{"formula": "ordered SnMo0.5W0.5O4", "sg": "Pmm2", "case": "superlattice with 2/2 periodicity", "xc": "DFT-r2SCAN", "mean distance from W to its 6 nearest neighbours [Å]": 1.994}